Computed values

## Si0.66Al0.27Ti0.07O1.865 glass
DFT-HSE06 results
remark: a learned potential made the glass
calculated gap with tail states: 5.083 eV

## amorphous Si68Mg32 oxide
DFT-HSE06 results
remark: a learned potential made the glass
calculated gap with tail states: 5.501 eV

## amorphous La48Si40Y12 oxynitride with 28% N
DFT-HSE06 results
remark: a learned potential made the glass
calculated gap with tail states: 4.027 eV

## AlSiTaOxNy glass (Al:Si:Ta = 44:40:16, O:N = 84:16)
DFT-r2SCAN results
remark: a learned potential made the glass
calculated gap with tail states: 3.017 eV

## amorphous Si61Al29Ti10 oxide
DFT-r2SCAN results
remark: a learned potential made the glass
calculated gap with tail states: 3.410 eV

## SiTaAlOxNy glass (Si:Ta:Al = 73:14:13, O:N = 73:27)
DFT-HSE06 results
remark: a learned potential made the glass
calculated gap with tail states: 3.688 eV